According to r2SCAN+rVV10, YAlTe2 (Pm) (for T = 600 K) has a frequency below which heat is carried in 100 nm grains (50%) of 63 cm-1 and a frequency below which heat is carried in 100 nm grains (90%) of 117 cm-1.